MgNi2Zr (space group Fm-3m, cubic) | DFT-r2SCAN | unit cell volume: 239.2 Å³ | number of atoms in the cell: 16 | volume per atom: 14.95 Å³
BC4N4Rh (space group Amm2, orthorhombic) | DFT-r2SCAN | unit cell volume: 240.6 Å³ | number of atoms in the cell: 20 | volume per atom: 12.03 Å³
B4Fe3Ni (space group Pm, monoclinic) | DFT-PBEsol | volume of the unit cell (8 atoms): 61.65 Å³
AgFe3Ru3 (space group Pmm2, orthorhombic) | DFT-r2SCAN | cell volume: 471.1 Å³ | number of atoms in the cell: 35